First-principles data

When Mn3WNb12 (space group Fm-3) is calculated with r2SCAN meta-GGA, the bulk modulus K is 166 GPa. We ran G₀W₀@r²SCAN (with r²SCAN's spin-orbit coupling added) on BAsO3 (space group R3c) and found that its theoretical G0W0+SOC direct band gap is 6.84 eV and its theoretical energy difference between the lowest direct and fundamental quasiparticle gaps (G₀W₀ including spin–orbit coupling) is 0.00 eV. When Ti2P2O12Se (space group Cc) is calculated with r²SCAN shifted to the HSE06 gap, the lowest photon energy with direct absorption coefficient α_dir ≥ 1 μm⁻¹ is 4.45 eV, the theoretical E_onset − Eg is 0.10 eV, the lowest photon energy with direct absorption coefficient α_dir ≥ 10 μm⁻¹ is 4.60 eV, the direct-transition absorption coefficient α(589 nm) is 0.00 per μm and the η_max of an ideal 0.5 μm thick solar cell (direct transitions only) is 0.0 %. We ran DFT (PBEsol) on the (111) surface of PdSn2 (space group Fm-3m) and found that its surface energy γ is 0.67 J m-2. When RuCo2Sc6 (space group Immm) is calculated with r2SCAN meta-GGA, the partial DOS of Sc 3d states at EF per eV and Sc atom is 0.52, the partial DOS of Co 3d states at EF per eV and Co atom is 0.47 and the partial DOS of Ru 4d states at EF per eV and Ru atom is 0.14. We ran r2SCAN meta-GGA on an In2Ba3O6(001) slab (space group I4/mmm) and found that its surface ionization potential (IP) is 4.40 eV. We ran r²SCAN, at 300 K with vibrations on Mo2Ti3C3N2 (space group P6_3/mmc) and found that its phonon-corrected volume V at 300 K from the r2SCAN meta-GGA is 9.99 Å3/atom. We ran PET-MAD-S 1.6 (machine-learned potential) on PbHgF6 (space group R-3) and found that its lowest zone-center optical phonon frequency (negative if imaginary) is 65.32 cm-1.